Calculated properties

1. Zr4AlN2 (No. 194): r2SCAN meta-GGA volume of the conventional unit cell (14 atoms) 229.7 Å³, volume per atom 16.41 Å³
2. zinc-blende silicon carbide: Vashishta (force field) volume of the conventional unit cell 82.78 Å³, number of formula units Z 4
3. Mg4Pd3Bi (No. 123): DFT (PBE) volume of the conventional unit cell (Z = 1) 147.5 Å³
4. Cd4ZnS5 (No. 8): PET-OMAD-S (machine-learned potential) volume of the conventional unit cell 470.4 Å³, number of formula units Z 2
5. BaCuSi2 (Cmcm): r2SCAN meta-GGA volume of the conventional unit cell (16 atoms) 341.8 Å³, volume per atom 21.36 Å³
6. MgHgZnTe3 (Cm): SevenNet-0 (machine-learned potential) volume of the conventional unit cell (Z = 2) 402.0 Å³
7. magnesium titanate (No. 12): rigid-ion Morse (force field) volume of the conventional unit cell (20 atoms) 228.3 Å³
8. In4NPAs2 (No. 160): PET-OMat-S (machine-learned potential) volume of the conventional unit cell (hexagonal axes) 605.7 Å³, number of formula units Z 3
9. Sc2ZrAs2Se2 (No. 13): r2SCAN+rVV10 volume of the conventional unit cell (Z = 2) 319.5 Å³
10. KNaLiVTe4 (No. 82): DFT (PBEsol) volume of the conventional unit cell (Z = 2) 527.1 Å³
11. Sr2CrReO6 (Fm-3m): DFT (PBEsol) (remark: doubtful) volume of the conventional unit cell 468.3 Å³, number of atoms in the cell 40
12. Nb2AlC MAX phase: BLYP volume of the conventional unit cell (Z = 2) 122.7 Å³, volume per atom 15.33 Å³
13. Ba2EuWO6 (Fm-3m): r2SCAN meta-GGA volume of the conventional unit cell (Z = 4) 624.4 Å³
14. C3Si11 (No. 160): DFT (PBEsol) volume of the conventional unit cell (hexagonal axes) 639.7 Å³, number of atoms in the cell 42
15. magnesium polonide (No. 216): r2SCAN+rVV10 volume of the conventional unit cell 290.9 Å³, number of formula units Z 4
16. Ti2ON (No. 141): r2SCAN meta-GGA volume of the conventional unit cell 154.1 Å³, number of atoms in the cell 16